First-principles data

Calculations on Be3Zn3P4 (#25) with PBEsol yield a ΔHf of -0.2 eV per atom. With r²SCAN+rVV10, we obtain for Ba3In2SnBi6 (#164) a ΔHf of -0.5 eV per atom. With r²SCAN+U, we obtain for Ca3Ni2V3O12 (#122) a ΔHf of -2.6 eV per atom. Calculations on Cu2MnSn3S8 (#166) with r2SCAN yield a ΔHf of -0.6 eV per atom. With rVV10, we obtain for HfTe5 (#63) a ΔHf of -0.4 eV per atom. With PBEsol, we obtain for Hf2InC MAX phase a ΔHf of -0.8 eV per atom. Calculations on ZnBeSi2N4 (Pc) with HSE06 yield a ΔHf of -1.1 eV per atom. Calculations on Zr12CuAl3 (#123) with r2SCAN yield a ΔHf of -0.2 eV per atom.